Simulation summary

Task: estimate the HSE result for Ba2CaS3 in Immm (remark: doubtful: it includes the strain energy of another functional's geometry).
Answer: energy of formation -2.24 eV per atom